First-principles data

* TiNb2Sb (Ama2): r2SCAN elastic constant (C11) 254 GPa, elastic constant (C12) 117 GPa, elastic constant (C13) 120 GPa, elastic constant (C22) 236 GPa, elastic constant (C23) 129 GPa, elastic constant (C33) 229 GPa
* WNiP (P-62m, #189): r2SCAN plasma frequency 2.90 eV, rms Fermi velocity 2.12 ×10⁵ m/s, resistivity times mean free path 15.7 ×10⁻¹⁶ Ω m², lowest plasma frequency 2.87 eV, highest plasma frequency 2.97 eV, resistivity times mean free path along best axis 15.5 ×10⁻¹⁶ Ω m²
* ScPd6Au (P4/mmm): r2SCAN bulk modulus 168 GPa
* Ni3RhGa4 (I4/mmm, #139): r2SCAN plasma frequency 4.71 eV, rms Fermi velocity 4.88 ×10⁵ m/s, resistivity times mean free path 11.8 ×10⁻¹⁶ Ω m², lowest plasma frequency 4.49 eV, highest plasma frequency 4.82 eV, resistivity times mean free path along best axis 11.0 ×10⁻¹⁶ Ω m²